r²SCAN gives trigonal Li$_2$Mg$_3$CuAs$_3$ (P3m1, #156) a unit-cell volume of 170.2 Å³ and a number of formula units Z of 1.
r2SCAN+rVV10 predicts that monoclinic LaAuTe$_2$ (Pm, #6) has a conventional cell volume of 121.3 Å³ and a number of formula units Z of 1.